First-principles data

Q: What does r2SCAN give for Cs1 N1 O2 (#44) (remark: doubtful)?
A: The harmonic mean of the directional hole effective masses is 2.978 m_e.

Q: What does PBEsol give for Cs4 K2 P1 Sb1 (#187) ([0001] axis strained uniaxially by +2%) (remark: doubtful: the gap is so narrow that the bands may be inverted)?
A: The harmonic mean of the directional hole effective masses is 1.395 m_e.

Q: What does r2SCAN give for Be1 C1 N2 (#122)?
A: The harmonic mean of the directional hole effective masses is 1.759 m_e.

Q: What does GFN1-xTB (tight binding) give for Mo3S5Se (P3m1) (remark: doubtful: it relaxed to a cell whose proportions differ from the given one's by over 8%)?
A: The harmonic mean of the directional hole effective masses is 1.036 m_e, the GH is 26.25 GPa, the E_VRH is 67.26 GPa, the single-crystal elastic constant C11 is 146.9 GPa and the single-crystal elastic constant C12 is 40.96 GPa.

Q: What does SCAN give for Ir1 Rb1 Te2 (#166) (remark: doubtful)?
A: The harmonic mean of the directional hole effective masses is 1.133 m_e.

Q: What does rev-vdW-DF2 give for Cl2 O2 S1 (#43) (P = 2 GPa) (remark: doubtful: it relaxed to a cell whose proportions differ from the given one's by over 8%)?
A: The harmonic mean of the directional hole effective masses is 3.204 m_e.

Q: What does AM05 give for Ag1 Cs2 Cu1 Te2 (#187)?
A: The harmonic mean of the directional hole effective masses is 0.179 m_e, the GH is 16.79 GPa, the E_VRH is 42.48 GPa, the single-crystal elastic constant C11 is 70.07 GPa and the single-crystal elastic constant C12 is 31.36 GPa.

Q: What does PBEsol give for As2 Cu2 K1 Rb3 (#6) (remark: doubtful)?
A: The harmonic mean of the directional hole effective masses is 1.879 m_e.

Q: What does SCAN give for Cu3 S3 Ta1 Te1 (#160)?
A: The harmonic mean of the directional hole effective masses is 0.642 m_e.

Task: estimate the PBEsol+D3(BJ) result for Xe (#194).
Answer: harmonic mean of the directional hole effective masses 1.258 m_e

Q: What does PBEsol give for CsBiSSe (R3m)?
A: The harmonic mean of the directional hole effective masses is 0.660 m_e, the GH is 20.67 GPa, the E_VRH is 52.43 GPa, the single-crystal elastic constant C11 is 65.11 GPa and the single-crystal elastic constant C12 is 18.55 GPa.

Task: estimate the r²SCAN+D4 result for Ca1 Mg1 N4 Si2 (#82) (remark: doubtful).
Answer: harmonic mean of the directional hole effective masses 1.887 m_e

Q: What does optB88-vdW give for Mo2 S2 Se4 W1 (#8)?
A: The harmonic mean of the directional hole effective masses is 0.890 m_e.

Q: What does r²SCAN+D3(BJ)-ATM give for Cs3Na3H4F2 (Amm2)?
A: The harmonic mean of the directional hole effective masses is 1.327 m_e and the Γ-point frequency of the computational cell's topmost phonon branch is 838.9 cm^-1.

Q: What does r2SCAN give for Hg1 Pb1 S2 (#156)?
A: The harmonic mean of the directional hole effective masses is 0.722 m_e.

Task: estimate the optB86b-vdW result for Sc2Ga4AlInO12 (C2) (+2% uniaxial strain along [100]) (remark: doubtful).
Answer: harmonic mean of the directional hole effective masses 2.367 m_e